PBEsol gives Ca2Ga2Sr (P4/mbm) a unit-cell volume (10 atoms) of 290.5 Å³. Stillinger-Weber (force field) gives Cd2Hg2S3Se (P3m1) a unit-cell volume of 205.3 Å³, a number of atoms in the cell of 8 and a volume per atom of 25.66 Å³. PBEsol predicts that Ti3NbN5 (Cmcm) has a unit-cell volume of 369.0 Å³ and a number of formula units Z of 4. PBEsol+U gives SmRu2Si2 (I4/mmm) a unit-cell volume of 166.6 Å³ and a number of atoms in the cell of 10. LDA gives simple cubic antimony a unit-cell volume (1 atom) of 28.36 Å³. PBEsol predicts that tungsten mononitride (P63/mmc) has a unit-cell volume of 80.15 Å³ and a number of formula units Z of 4. r2SCAN predicts that AlNi5 (Cmmm) has a unit-cell volume (12 atoms) of 129.7 Å³. r2SCAN predicts that Ge10Ir4Y5 (P4/mbm) has a unit-cell volume of 727.3 Å³ and a number of atoms in the cell of 38.